DFT results

Ba2BiFeO5 (Cmc21)
functional: r2SCAN+U
electron mass (along a): 11 m_e
electron mass (along b): 20 m_e